Calculated properties

At the r²SCAN level, Mg4Au3 [R-3m] shows a stiffness matrix element C11 of 128 GPa, a stiffness matrix element C12 of 57.5 GPa, a stiffness matrix element C13 of 43.4 GPa, a stiffness matrix element C33 of 126 GPa, a stiffness matrix element C44 of 35.4 GPa and a stiffness matrix element C14 of -5.6 GPa.
According to r2SCAN+U and HSE06, SrLaMnNbO6 [#7] has a stiffness matrix element C46 of -0.2 GPa.
According to r²SCAN, stillwellite-type SrBPO5 has a stiffness matrix element C11 of 178 GPa, a stiffness matrix element C12 of 64.6 GPa, a stiffness matrix element C13 of 40.4 GPa, a stiffness matrix element C33 of 240 GPa, a stiffness matrix element C44 of 50.5 GPa and a stiffness matrix element C14 of 0.5 GPa.
At the r²SCAN level, YPdAg2 [I4/mmm] shows a stiffness matrix element C11 of 131 GPa, a stiffness matrix element C12 of 102 GPa, a stiffness matrix element C13 of 76.6 GPa, a stiffness matrix element C33 of 139 GPa, a stiffness matrix element C44 of 47.2 GPa and a stiffness matrix element C66 of 16.2 GPa.
At the r²SCAN level, Al2(HPO3)3·4H2O [P21] shows a stiffness matrix element C46 of 6.1 GPa.
According to r2SCAN+rVV10, PN4H8Cl [#60] has a stiffness matrix element C44 of 5.9 GPa, a stiffness matrix element C55 of 12.8 GPa and a stiffness matrix element C66 of 3.4 GPa.
According to r²SCAN, C15 HfNi2 [Fd-3m] has a stiffness matrix element C11 of 309 GPa, a stiffness matrix element C12 of 138 GPa and a stiffness matrix element C44 of 101 GPa.
According to r²SCAN, CoBe5 [F-43m] has a stiffness matrix element C11 of 334 GPa, a stiffness matrix element C12 of 64.3 GPa and a stiffness matrix element C44 of 153 GPa.
At the r2SCAN+rVV10 level, Sr2AuAs [#166] shows a stiffness matrix element C11 of 70.7 GPa, a stiffness matrix element C12 of 21.1 GPa, a stiffness matrix element C13 of 28.0 GPa, a stiffness matrix element C33 of 31.7 GPa, a stiffness matrix element C44 of 28.8 GPa and a stiffness matrix element C14 of 9.0 GPa.
According to r²SCAN, Ti2Nb3Zn3 [#47] has a stiffness matrix element C11 of 164 GPa, a stiffness matrix element C12 of 122 GPa, a stiffness matrix element C13 of 131 GPa, a stiffness matrix element C22 of 179 GPa, a stiffness matrix element C23 of 111 GPa and a stiffness matrix element C33 of 180 GPa.
According to r²SCAN, V7Ga3 [#12] has a stiffness matrix element C46 of -23.3 GPa.
According to r2SCAN+rVV10, C24H46Cl2P2Pd [#2] has a stiffness matrix element C11 of 16.8 GPa, a stiffness matrix element C12 of 7.9 GPa, a stiffness matrix element C13 of 10.0 GPa, a stiffness matrix element C22 of 24.5 GPa, a stiffness matrix element C23 of 10.8 GPa and a stiffness matrix element C33 of 17.4 GPa.
At the r2SCAN+rVV10 and r2SCAN level, Au2In2Se3S [C2] shows a stiffness matrix element C46 of 8.6 GPa.
At the r2SCAN+rVV10 level, Ba2ScInSe5 [#36] shows a stiffness matrix element C44 of 21.2 GPa, a stiffness matrix element C55 of 33.0 GPa and a stiffness matrix element C66 of 26.3 GPa.
According to r2SCAN+rVV10, AgTa4S8 [#6] has a stiffness matrix element C44 of 13.7 GPa, a stiffness matrix element C55 of 11.1 GPa, a stiffness matrix element C66 of 69.8 GPa, a stiffness matrix element C15 of 3.3 GPa, a stiffness matrix element C25 of -2.5 GPa and a stiffness matrix element C35 of 0.4 GPa.
According to r2SCAN+rVV10, Tl10Hg3Cl16 [#87] has a stiffness matrix element C11 of 32.4 GPa, a stiffness matrix element C12 of 14.8 GPa, a stiffness matrix element C13 of 19.2 GPa, a stiffness matrix element C33 of 33.9 GPa, a stiffness matrix element C44 of 7.0 GPa and a stiffness matrix element C66 of 10.2 GPa.